{"formula": "monoclinic KS₂Sb", "sg": "C2/c", "xc": "r2SCAN+rVV10", "volume of the conventional unit cell [Å³]": 458.4, "number of formula units Z": 4}
{"formula": "orthorhombic Ba₂BiNbO₆", "sg": "Amm2", "xc": "r²SCAN", "volume of the conventional unit cell [Å³]": 338.5, "number of atoms in the cell": 20, "volume per atom [Å³]": 16.93}
{"formula": "GeTiO4", "sg": "Cmmm", "xc": "MACE-MPA-0 (machine-learned potential)", "volume of the conventional unit cell [Å³]": 122.5, "number of formula units Z": 2}
{"formula": "matlockite-type BrFSr", "xc": "HSE06", "volume of the conventional unit cell [Å³]": 133.5, "number of formula units Z": 2}
{"formula": "Sm2CrMoO8", "sg": "I-4m2", "xc": "MACE-MPA-0 (machine-learned potential)", "volume of the conventional unit cell [Å³]": 368.0, "number of atoms in the cell": 24}
{"formula": "rhombohedral B₆P", "sg": "R3̄m", "xc": "WC", "volume of the conventional unit cell (hexagonal axes) [Å³]": 374.6, "number of atoms in the cell": 42}
{"formula": "Ag2MgSiSe4", "sg": "Pc", "xc": "HSE06", "volume of the conventional unit cell [Å³]": 406.2, "number of formula units Z": 2, "volume per atom [Å³]": 25.39}
{"formula": "tetragonal AuC₂GaMn₆", "sg": "P4/mmm", "xc": "PBE", "volume of the conventional unit cell (10 atoms) [Å³]": 119.0, "volume per atom [Å³]": 11.90}
{"formula": "tetragonal AcFe₂O₈Pa", "sg": "I4̄m2", "xc": "r2SCAN+U", "volume of the conventional unit cell [Å³]": 351.6, "number of formula units Z": 2}
{"formula": "tetragonal CaRh₅Ti₄", "sg": "P4/mmm", "xc": "r²SCAN", "volume of the conventional unit cell (Z = 1) [Å³]": 158.7}
{"formula": "Ga3Al2NAs4", "sg": "R3m", "xc": "GFN1-xTB (tight binding)", "volume of the conventional unit cell (hexagonal axes, Z = 3) [Å³]": 624.7}
{"formula": "triclinic C₁₆H₂₆N₂S₂", "sg": "P1̄", "xc": "r2SCAN+rVV10", "volume of the conventional unit cell (Z = 1) [Å³]": 404.8, "volume per atom [Å³]": 8.800}